Calculated properties

YNb6Sn6 (space group P6/mmm); DFT-r2SCAN; energy above the convex hull 0.0 meV/atom; cohesive energy per atom 5.15 eV atom⁻¹; DOS at EF 0.17 per eV per atom; unenhanced Sommerfeld coefficient γ 5.2 mJ/(mol K²); crystallographic density Dx 8.11 g/cm3; SOC-corrected formation energy -0.361 eV atom⁻¹
La4Ge2Sb (space group I-42d); DFT-r2SCAN; energy above the convex hull 8 meV/atom; cohesive energy per atom 4.81 eV atom⁻¹; DOS at EF 0.84 per eV per atom; unenhanced Sommerfeld coefficient γ 13.93 mJ/(mol K²); crystallographic density Dx 6.35 g/cm3; SOC-corrected formation energy -1.090 eV atom⁻¹
Sc4SnO (space group C2/c); DFT-r2SCAN; energy above the convex hull 111 meV/atom; cohesive energy per atom 5.00 eV atom⁻¹; DOS at EF 0.38 per eV per atom; unenhanced Sommerfeld coefficient γ 5.40 mJ/(mol K²); crystallographic density Dx 4.49 g/cm3; SOC-corrected formation energy -1.300 eV atom⁻¹
ScGa (space group I41/amd); DFT-r2SCAN; energy above the convex hull 0.0 meV/atom; cohesive energy per atom 4.12 eV atom⁻¹; DOS at EF 0.72 per eV per atom; unenhanced Sommerfeld coefficient γ 3.40 mJ/(mol K²); crystallographic density Dx 4.79 g/cm3
YCu10Zn2 (space group Fmmm); DFT-r2SCAN; energy above the convex hull 31 meV/atom; cohesive energy per atom 3.64 eV atom⁻¹; DOS at EF 0.35 per eV per atom; unenhanced Sommerfeld coefficient γ 10.9 mJ/(mol K²); crystallographic density Dx 8.26 g/cm3
Au4In3Sn3 (space group P3m1); DFT-r2SCAN; energy above the convex hull 10 meV/atom; cohesive energy per atom 3.27 eV atom⁻¹; DOS at EF 0.33 per eV per atom; unenhanced Sommerfeld coefficient γ 7.7 mJ/(mol K²); crystallographic density Dx 10.47 g/cm3; SOC-corrected formation energy -0.212 eV atom⁻¹
Tl6SeO12 (space group R-3); DFT-r2SCAN; energy above the convex hull 13 meV/atom; cohesive energy per atom 3.33 eV atom⁻¹; DOS at EF 0.018 per eV per atom; unenhanced Sommerfeld coefficient γ 0.8 mJ/(mol K²); crystallographic density Dx 9.86 g/cm3; SOC-corrected formation energy -0.716 eV atom⁻¹
V3Ni7 (space group C2/m); DFT-r2SCAN; energy above the convex hull 58 meV/atom; cohesive energy per atom 4.83 eV atom⁻¹; DOS at EF 0.64 per eV per atom; unenhanced Sommerfeld coefficient γ 15.1 mJ/(mol K²); crystallographic density Dx 8.42 g/cm3
BaRh2Zn3 (space group Cmcm); DFT-r2SCAN; energy above the convex hull 0.0 meV/atom; cohesive energy per atom 3.32 eV atom⁻¹; DOS at EF 0.36 per eV per atom; unenhanced Sommerfeld coefficient γ 5.16 mJ/(mol K²); crystallographic density Dx 7.71 g/cm3
CaLa2Pt4Ge3 (space group P-4m2); DFT-r2SCAN; energy above the convex hull 113 meV/atom; cohesive energy per atom 5.43 eV atom⁻¹; DOS at EF 0.54 per eV per atom; unenhanced Sommerfeld coefficient γ 12.6 mJ/(mol K²); crystallographic density Dx 10.53 g/cm3; SOC-corrected formation energy -0.972 eV atom⁻¹
Sc6Co2Pd (space group Immm); DFT-r2SCAN; energy above the convex hull 39 meV/atom; cohesive energy per atom 4.51 eV atom⁻¹; DOS at EF 0.90 per eV per atom; unenhanced Sommerfeld coefficient γ 19.17 mJ/(mol K²); crystallographic density Dx 4.78 g/cm3
Pd5SbP (space group P4/mmm); DFT-r2SCAN; energy above the convex hull 8 meV/atom; cohesive energy per atom 4.25 eV atom⁻¹; DOS at EF 0.60 per eV per atom; unenhanced Sommerfeld coefficient γ 9.94 mJ/(mol K²); crystallographic density Dx 10.29 g/cm3; SOC-corrected formation energy -0.469 eV atom⁻¹
Ca2CuGa6 (space group P-3m1); DFT-r2SCAN; energy above the convex hull 81 meV/atom; cohesive energy per atom 3.17 eV atom⁻¹; DOS at EF 0.40 per eV per atom; unenhanced Sommerfeld coefficient γ 8.46 mJ/(mol K²); crystallographic density Dx 5.52 g/cm3
WPd3Cu2 (space group P4/mmm); DFT-r2SCAN; energy above the convex hull 45 meV/atom; cohesive energy per atom 4.73 eV atom⁻¹; DOS at EF 0.57 per eV per atom; unenhanced Sommerfeld coefficient γ 7.98 mJ/(mol K²); crystallographic density Dx 12.6 g/cm3; SOC-corrected formation energy -0.052 eV atom⁻¹
Sr2As3 (space group Pnna); r2SCAN+rVV10; energy above the convex hull 56 meV/atom; cohesive energy per atom 3.65 eV atom⁻¹; DOS at EF 0.25 per eV per atom; unenhanced Sommerfeld coefficient γ 2.95 mJ/(mol K²); crystallographic density Dx 4.97 g/cm3
LaRhCuGe2 (space group I-4m2); DFT-r2SCAN; energy above the convex hull 76 meV/atom; cohesive energy per atom 4.91 eV atom⁻¹; DOS at EF 0.67 per eV per atom; unenhanced Sommerfeld coefficient γ 7.90 mJ/(mol K²); crystallographic density Dx 8.07 g/cm3